{"formula": "intermetallic Co2In3AgCu4", "sg": "#38", "xc": "DFT (PBEsol)", "formation enthalpy [eV atom⁻¹]": 0.20}
{"formula": "Cs2NiAl4Si2", "sg": "P-3m1", "xc": "r2SCAN+rVV10", "formation enthalpy [eV atom⁻¹]": -0.16}
{"formula": "barium calcium sulfide (Ba3CaS4)", "sg": "#123", "xc": "RPA@r2SCAN", "formation enthalpy [eV atom⁻¹]": -2.45}
{"formula": "lanthanum lutetium zirconium oxide (La3LuZr4O14)", "sg": "#166", "xc": "r2SCAN meta-GGA", "formation enthalpy [eV atom⁻¹]": -3.77}
{"formula": "sodium uranium oxide (Na6UO6)", "sg": "#148", "xc": "r2SCAN meta-GGA", "formation enthalpy [eV atom⁻¹]": -2.27}
{"formula": "intermetallic Ti2CuSn", "sg": "#194", "xc": "r2SCAN meta-GGA", "formation enthalpy [eV atom⁻¹]": -0.20}
{"formula": "Na3Sb3Se8U", "sg": "#166", "xc": "r2SCAN+rVV10", "formation enthalpy [eV atom⁻¹]": -0.87}
{"formula": "V5ReRu4", "sg": "P4/mmm", "xc": "HSE06 hybrid DFT", "formation enthalpy [eV atom⁻¹]": -0.39}
{"formula": "Ca2CoPtO6", "sg": "P-1", "xc": "r2SCAN+U", "formation enthalpy [eV atom⁻¹]": -1.85}
{"formula": "calcium manganese fluoride (CaMnF6)", "sg": "#149", "xc": "DFT (PBEsol)", "formation enthalpy [eV atom⁻¹]": -2.97}
{"formula": "SrV3O7", "sg": "Pmmn", "xc": "r2SCAN+U", "formation enthalpy [eV atom⁻¹]": -2.72}
{"formula": "CaFeIr", "sg": "Imma", "xc": "r2SCAN meta-GGA", "formation enthalpy [eV atom⁻¹]": -0.26}
{"formula": "BaTi(PO4)2", "sg": "C2/m", "xc": "r2SCAN meta-GGA", "formation enthalpy [eV atom⁻¹]": -2.97}
{"formula": "intermetallic Co7Pd2Ni5", "sg": "#156", "xc": "OFR2", "remark": "doubtful: it includes the strain energy of another functional's geometry", "formation enthalpy [eV atom⁻¹]": 0.07}
{"formula": "indium tin oxide (In3SnO6)", "sg": "#146", "xc": "r2SCAN meta-GGA", "formation enthalpy [eV atom⁻¹]": -1.70}
{"formula": "CrPt4Ni3", "sg": "I4/mmm", "xc": "PET-OMat-S (machine-learned potential)", "formation enthalpy [eV atom⁻¹]": -0.17}
{"formula": "Bi2I4O13", "sg": "#19", "xc": "MS2", "formation enthalpy [eV atom⁻¹]": -0.64}
{"formula": "Ba2CuO6Te", "sg": "#12", "xc": "BEEF-vdW", "remark": "it relaxed far from the starting structure", "formation enthalpy [eV atom⁻¹]": -1.81}
{"formula": "Li3NbSe4", "sg": "Pmn21", "xc": "r2SCAN+rVV10", "formation enthalpy [eV atom⁻¹]": -1.13}
{"formula": "Cd7O3Te4", "sg": "#160", "xc": "r2SCAN meta-GGA", "formation enthalpy [eV atom⁻¹]": -0.58}
{"formula": "Ca2OSe", "sg": "#12", "xc": "r2SCAN meta-GGA", "formation enthalpy [eV atom⁻¹]": -2.61}
{"formula": "Ga5Al2P3Sb4", "sg": "R3m", "xc": "DFT-LDA", "remark": "doubtful: it includes the strain energy of another functional's geometry", "formation enthalpy [eV atom⁻¹]": -0.20}
{"formula": "F4NpO2Tl2", "sg": "#12", "xc": "r2SCAN+U", "formation enthalpy [eV atom⁻¹]": -2.66}
{"formula": "intermetallic LaCo2Al5", "sg": "#71", "xc": "r2SCAN meta-GGA", "formation enthalpy [eV atom⁻¹]": -0.47}